DFT results

Within HSE06 hybrid DFT, AcSCl (space group F-43m) (+0.5% biaxial strain in the (111) plane) is found to have a theoretical lowest direct bandgap of 4.826 eV, a total energy per atom referenced to zero strain of 0.336 meV per atom and a mean biaxial stress (tension positive) of 0.374 GPa.